Simulation summary

Formula & Symmetry & Method & Result \\
\hline
MnCoRhGe & F-43m, cubic & r²SCAN & Mn RMS displacement per axis at 0 K 0.039 Å; Co RMS displacement per axis at 0 K 0.040 Å; Rh RMS displacement per axis at 0 K 0.034 Å; Ge RMS displacement per axis at 0 K 0.038 Å \\
Gd2Sn2O7 & Fd-3m & r²SCAN & Gd RMS displacement per axis at 0 K 0.033 Å; Sn RMS displacement per axis at 0 K 0.029 Å; O RMS displacement per axis at 0 K 0.055 Å \\
lithium orthotantalate (Li3TaO4) & P2/c, monoclinic & r²SCAN & Li RMS displacement per axis at 0 K 0.088 Å; Ta RMS displacement per axis at 0 K 0.028 Å; O RMS displacement per axis at 0 K 0.054 Å \\
AgMnSnSe4 & Imma, orthorhombic & r²SCAN & Ag RMS displacement per axis at 0 K 0.049 Å; Mn RMS displacement per axis at 0 K 0.048 Å; Sn RMS displacement per axis at 0 K 0.041 Å; Se RMS displacement per axis at 0 K 0.045 Å \\
Cs4CaMg3F12 & R-3m & r²SCAN & Cs RMS displacement per axis at 0 K 0.044 Å; Ca RMS displacement per axis at 0 K 0.047 Å; Mg RMS displacement per axis at 0 K 0.051 Å; F RMS displacement per axis at 0 K 0.067 Å \\
LiNi2P3O10 & P21/m, monoclinic & r²SCAN+U & Li RMS displacement per axis at 0 K 0.099 Å; Ni RMS displacement per axis at 0 K 0.040 Å; P RMS displacement per axis at 0 K 0.039 Å; O RMS displacement per axis at 0 K 0.056 Å \\